Simulation summary

| Formula | Symmetry | Functional | Result |
|---|---|---|---|
| orthorhombic ZrW$_3$ intermetallic | Immm, No. 71 | PET-OMAD-S (machine-learned potential) | volume of the conventional unit cell (8 atoms) 134.4 Å³ |
| Hf3Os2Bi | P4/mmm | r2SCAN | volume of the conventional unit cell 118.9 Å³; number of formula units Z 1 |
| orthorhombic Ti$_3$GaO (titanium gallium oxide) | Cmcm, No. 63 | r2SCAN+rVV10 | volume of the conventional unit cell (Z = 4) 266.4 Å³; volume per atom 13.32 Å³ |
| Rb2NbCl6 | Fm-3m | PBEsol | volume of the conventional unit cell 985.6 Å³; number of atoms in the cell 36 |